First-principles data

V6CoGa (space group Pm-3)
functional: r²SCAN
number of 4p electrons per gallium atom in filled states: 2.7
mean energy of the filled gallium 4p states measured from the Fermi level: -3.25 eV

Y3Ir2PdAl3 intermetallic (space group P-62m, hexagonal)
functional: r²SCAN
number of 3p electrons per aluminum atom in filled states: 2.2
mean energy of the filled aluminum 3p states measured from the Fermi level: -2.92 eV